Computed values

compound; space group; case; theory; remark; result
Sr₃AuSn₃Bi₂; P6̄2m; -; r2SCAN+rVV10; -; "main component Vzz of the EFG tensor at Sr 0.80 ×10²¹ V/m²; Sr-site field-gradient asymmetry parameter 0.40; abs(CQ) for Sr 5.87 MHz; frequency of the uppermost Sr NQR line 0.966 MHz; main component Vzz of the EFG tensor at Sn 10.4 ×10²¹ V/m²; Sn-site field-gradient asymmetry parameter 0.58"
monoclinic Sr₂B₂O₅(101)/trigonal BaSb₂O₆(101̄1) stack; -; -; r2SCAN+rVV10; -; "interface separation energy 1.21 J m⁻²; minimum interfacial distance 2.03 Å; interface dipole -2.95 eV"
RbZn₂BO₃Cl₂; R32; -; hybrid DFT (HSE06); -; volume per atom 22.1 A^3/atom
In₂AlGaB₂Sb₆; P1; -; optB88-vdW; doubtful: it includes the strain energy of another functional's geometry; heat of formation 0.15 eV/atom
C₁₆H₁₆BrNO; P2₁; -; r2SCAN+rVV10; -; energy offset between the first and second valence bands 0.00 eV
Hf₄Pd; I4/mmm; -; DFT (r2SCAN); -; "Re εr at 633 nm wavelength -2.8; ε″(633 nm) 19"
KNaPH; P3m1; (112̄0) surface plane, 7.4 Å film; HISS; -; valence band maximum below the vacuum level 3.21 eV
Bi(0001)/1L PbI₂ contact; -; -; r2SCAN+rVV10; -; "unrelaxed work of adhesion 0.241 J m⁻²; interfacial spacing 3.16 Å; contact work function 4.16 eV; sheet-induced vacuum level shift -0.107 eV"